Computed values

| Compound | Symmetry | Method | Result |
|---|---|---|---|
| tetragonal HfZr₃Si₄Se₄ | I4mm | PBEsol | cell volume V (24 atoms) 431.1 Å³ |
| hexagonal Nb-Sn compound NbSn₂ | P6₂22 | r²SCAN | unit cell volume (Z = 3) 186.7 Å³ |
| SnBi2Se2Te2 | I-4m2 | r²SCAN | conventional cell volume (Z = 2) 445.5 Å³ |
| tetragonal CaCoGeSi₂ | I4mm | mBEEF | unit cell volume (10 atoms) 162.4 Å³ |
| sulvanite-type Cu₃NbTe₄ | - | r2SCAN+rVV10 | volume of the conventional unit cell (Z = 1) 205.9 Å³ |
| triclinic thallium zirconium oxide (Tl₄ZrO₄) | P1̄ | r²SCAN | volume of the unit cell (18 atoms) 396.5 Å³ |
| L10 FeNi | P4/mmm | r²SCAN | unit-cell volume (2 atoms) 22.32 Å³ |
| hexagonal TiO (titanium monoxide) | P6̄m2 | r2SCAN+U | volume of the conventional unit cell 19.36 Å³; number of atoms in the cell 2 |
| monoclinic TiReMoS₃Se₃ | Cm | LDA | unit cell volume (18 atoms) 327.3 Å³ |
| orthorhombic LaNi₂GeN | Cmcm | r²SCAN | unit cell volume 292.0 Å³; number of formula units Z 4; volume per atom 14.60 Å³ |
| orthorhombic SbSeI (antimony selenoiodide) | Pnma | optB86b-vdW | volume of the conventional unit cell 380.3 Å³; number of atoms in the cell 12 |
| Ba6Bi4O | P4/mnc | r2SCAN+rVV10 | unit cell volume 856.5 Å³; number of formula units Z 2 |